Calculated properties

Within r2SCAN with HSE06 band edges, a Bi substitutional on Pb in orthorhombic lead zirconate (Wyckoff position 4h (0.19, 0.12, 0.5), at the chemical potential limit most favourable to the defect) is found to have a formation energy with the Fermi level at midgap of -0.03 eV.

Ba2La2CoW2O12 (R-3m, no. 166) was studied in r2SCAN+U, where its density ρ equals 7.63 g/cm³.

yttrium scandium arsenide (YSc3As4) (Cmmm, no. 65) was studied in DFT-r2SCAN, where its Im ε_inter at ħω = 0.5 eV equals 2.9, its Im ε_inter at ħω = 0.75 eV equals 0.48, its Im ε_inter at ħω = 1 eV equals 3.1, its Im ε_inter at ħω = 1.25 eV equals 16, its Im ε_inter at ħω = 1.5 eV equals 15 and its Im ε_inter at ħω = 2 eV equals 13.

Within DFT-r2SCAN, vanadium(III) sulfide (V2S3) (P-1, no. 2) is found to have a density of states at the Fermi energy of 0.21 per eV per atom.

Within DFT-r2SCAN, lanthanum silicide (La3Si2) (P4/mbm, no. 127) is found to have a bulk modulus B0 of 58 GPa.

Within DFT-PBEsol, intermetallic TiNi8 (I4/mmm, no. 139) is found to have a ΔHf of -0.21 eV/atom.

Fm-3m CdO(100) on F-43m ZnSe(110) was studied in r2SCAN+rVV10 with HSE06 band edges, where its valence band offset (CdO relative to ZnSe) equals -1.16 eV and its conduction band offset (CdO relative to ZnSe) equals -2.62 eV.

Within rSCAN, intermetallic Pd3Cu2Ag (P-3m1, no. 164) (remark: doubtful: it includes the strain energy of another functional's geometry) is found to have a formation energy referenced to the Pm-3m phases of PdCu and PdAg of 38.80 meV atom⁻¹.